Simulation summary

Q: What does DFT (r2SCAN) give for Sc2SnO5 in P21/c?
A: The theoretical band gap is 4.49 eV.

Task: estimate the r2SCAN with spin–orbit coupling result for electrons in ZnGaAlTe2Se2 in P1.
Answer: Seebeck coefficient at 300 K (doping 1e+18 per cm³) -404 μV/K, Seebeck coefficient at 300 K (doping 1e+19 per cm³) -214 μV/K, Seebeck coefficient at 300 K (doping 1e+20 per cm³) -89 μV/K and Seebeck coefficient at 300 K (doping 1e+21 per cm³) -39 μV/K

Task: estimate the r2SCAN with HSE06 band edges result for an arsenic self-interstitial in cristobalite-type BAsO₄.
Answer: zero phonon line (electron capture at charge +1) 3.45 eV, relaxation energy (electron capture at charge +1) 2.13 eV, emission peak if radiative (electron capture at charge +1) 1.32 eV and emission width at 300 K (electron capture at charge +1) 0.86 eV

Task: estimate the DD-RSH-CAM result for a lead-for-bismuth substitution in sillenite-type Bi₁₂GeO₂₀.
Answer: transition level above valence band (+1/-1) 1.46 eV and transition level below conduction band (+1/-1) 2.81 eV

Q: What does DFT (r2SCAN) give for tetragonal SrRuO₅ in P4/nmm?
A: The magnetic moment is 0.00 μB/atom.

Q: What does DFT (r2SCAN) give for the indium vacancy in monoclinic InGaZnO₄ in P2/m (an ordered alloy)?
A: The transition level above valence band (-2/-3) is 0.70 eV.

Task: estimate the r2SCAN+rVV10 result for monoclinic Ba₃AsS in P2₁/m.
Answer: elastic constant (C44) 6.6 GPa, elastic constant (C55) 15.1 GPa, elastic constant (C66) 27.3 GPa, elastic constant (C15) 1.1 GPa, elastic constant (C25) -0.1 GPa and elastic constant (C35) 1.3 GPa

Q: What does DFT (r2SCAN) give for orthorhombic CaCd₃O₄ in Cmmm?
A: The mean Bader basin volume (Ca) is 11.1 Å³, the mean Bader basin volume (Cd) is 14.2 Å³ and the mean Bader basin volume (O) is 12.9 Å³.